DFT results

Task: estimate the r²SCAN+rVV10 result for a GeAsTe2(111) slab (space group Pmmm) (top layer half a layer of AsTe, then GeTe).
Answer: direction-averaged surface stress (tensile positive) 0.1 N/m

Q: What does r²SCAN give for an ErNiGa(100) slab (space group Pnma) (top layer Er, then Ga)?
A: The direction-averaged surface stress (tensile positive) is 1.1 N/m.